Simulation summary

At the r2SCAN level, Bi<sub>6</sub>Cr<sub>2</sub>O<sub>15</sub> in Ccc2 shows a static relative permittivity of 22.0.
According to r²SCAN and r²SCAN+rVV10, Ba<sub>2</sub>YGaS<sub>5</sub> in P-1 has a static relative permittivity of 11.9.
At the PBEsol level, CsKTe in P4<sub>2</sub>/mmc shows a static relative permittivity of 7.3.
At the r2SCAN level, Ba2Mg2CuP3 in P63/mmc shows a static relative permittivity of 16.5.
According to r²SCAN+U, βII-lithium zinc silicate has a static relative permittivity of 6.2.
At the r2SCAN level, Cs<sub>2</sub>SrSn<sub>2</sub>Se<sub>2</sub>S<sub>2</sub> in C2/m shows a static relative permittivity of 11.1.
According to r2SCAN, Pb<sub>3</sub>Zr<sub>2</sub>TiO<sub>9</sub> in Cm has a static relative permittivity of 57.0.
In experiments on Tb2O3 (Ia-3), the static permittivity is 13.3 (cubic, bulk value). According to r2SCAN, cubic terbium(III) oxide has a static relative permittivity of 13.1.
According to HSEsol, magnesium selenide in P6<sub>3</sub>/mmc has a static relative permittivity of 14.0.
At the PBEsol level, ordered In<sub>0.2</sub>Al<sub>0.8</sub>P<sub>0.8</sub>As<sub>0.2</sub> in I-4 shows a static relative permittivity of 11.4.
Experiment gives KIO3 (P1) a static permittivity of 16.9 (at 2 MHz). According to r2SCAN, rhombohedral KIO3 in R3m has a static relative permittivity of 9.3.
According to r²SCAN and r²SCAN+rVV10, BaAg<sub>2</sub>GeSe<sub>2</sub>S<sub>2</sub> in C2 has a static relative permittivity of 11.7.
According to r²SCAN+U and HSE06, NiW<sub>3</sub>(PO<sub>4</sub>)<sub>6</sub> in P1 has a static relative permittivity of 10.1.
At the r2SCAN level, Fr<sub>2</sub>NbSeCl<sub>5</sub> in I4mm (+3% strain along the [001] axis, no transverse cell relaxation) shows a static relative permittivity of 6.6.
Experimentally, unstrained SrHfO3 (Pnma) has a static permittivity of 31 (ceramic, at 1 MHz). According to PBEsol, tetragonal perovskite strontium hafnate (+2% biaxial strain parallel to (001)) has a static relative permittivity of 121.5.
According to r2SCAN, Zr<sub>2</sub>ON<sub>2</sub> in P1 has a static relative permittivity of 28.4.
At the r2SCAN level, Na<sub>3</sub>GaB<sub>4</sub>O<sub>9</sub> in P2<sub>1</sub>/m shows a static relative permittivity of 5.9.
At the r2SCAN level, CsSrCO<sub>3</sub>F in P-6m2 (+1.5% biaxial strain in (11-20), no Poisson relaxation) shows a static relative permittivity of 7.0.
At the r2SCAN level, ordered Ba<sub>0.5</sub>Ca<sub>0.5</sub>Se<sub>0.5</sub>S<sub>0.5</sub> in P1 shows a static relative permittivity of 12.4.
According to r2SCAN, Rb2Ag2ThO4 in C2/m has a static relative permittivity of 10.0.
At the r²SCAN and HSE06 level, FeTh<sub>2</sub>Se<sub>5</sub> in C2/c shows a static relative permittivity of 23.4.
According to r²SCAN and HSE06, AgTiTeO<sub>6</sub> in C2/c has a static relative permittivity of 14.6.
At the r²SCAN+U and HSE06 level, Bi<sub>12</sub>CoO<sub>20</sub> sillenite shows a static relative permittivity of 45.7.
According to r2SCAN, NaAsS<sub>2</sub> in Cc has a static relative permittivity of 7.9.
At the r2SCAN level, AgCuIn<sub>2</sub>S<sub>4</sub> in I-4 shows a static relative permittivity of 11.2.
As measured, SiO2 (amorphous, vitreous silica) has a static permittivity of 3.8 (293 K). At the r2SCAN level, coesite (silica) in C2/c shows a static relative permittivity of 5.1.
At the r²SCAN+U and HSE06 level, Sr<sub>3</sub>Fe<sub>2</sub>TeO<sub>9</sub> in P-3m1 shows a static relative permittivity of 27.5.
At the PBEsol level, GaAlB<sub>3</sub>N<sub>5</sub> in R3m (+1.5% biaxial strain in (0001), no Poisson relaxation) shows a static relative permittivity of 10.3.
At the r2SCAN level, InSnF<sub>7</sub> in P2<sub>1</sub>/c shows a static relative permittivity of 6.9.
Experiment gives LiNbO3 (R3c) a static permittivity of 28 (single crystal, 298 K, component along modulating field). According to r2SCAN, ilmenite-type lithium niobate in R-3 has a static relative permittivity of 21.6.
According to r2SCAN, VPO5 in P42/mbc (+1% uniaxial strain along [001]) has a static relative permittivity of 11.0.
Experiment gives unstrained AlAs (zincblende, F-43m) a static permittivity of 10.1 (300 K). According to PBEsol, aluminum arsenide (+1% biaxial strain parallel to (111)) has a static relative permittivity of 11.7.